{"formula": "chalcopyrite-type CuPN2", "xc": "DFT (r2SCAN)", "volume of the unit cell (16 atoms) [Å³]": 153.1}
{"formula": "Zr4LiCu", "sg": "Cmmm", "xc": "DFT (PBEsol)", "unit-cell volume [Å³]": 229.5, "number of formula units Z": 2}
{"formula": "CsFeTiO4", "sg": "I-4, #82", "xc": "r²SCAN+U", "unit-cell volume [Å³]": 292.3, "number of atoms in the cell": 14, "volume per atom [Å³]": 20.88}
{"formula": "Na2LiSbSe3", "sg": "P213, #198", "xc": "DFT (r2SCAN)", "unit cell volume (28 atoms) [Å³]": 700.8, "volume per atom [Å³]": 25.03}
{"formula": "MoRu2IrAl2", "sg": "I4mm", "xc": "DFT (r2SCAN)", "conventional cell volume (24 atoms) [Å³]": 329.3}
{"formula": "Rb2ZrClBr5", "sg": "I4mm, #107", "xc": "PET-MAD-S 1.6 (machine-learned potential)", "unit cell volume [Å³]": 606.8, "number of atoms in the cell": 18}
{"formula": "TaCu2", "sg": "Fmmm, #69", "xc": "DFT (r2SCAN)", "volume of the unit cell [Å³]": 164.2, "number of atoms in the cell": 12, "volume per atom [Å³]": 13.69}
{"formula": "Ce3HfO8", "sg": "Pm-3m", "xc": "DFT (PBE)", "cell volume V (Z = 1) [Å³]": 154.6}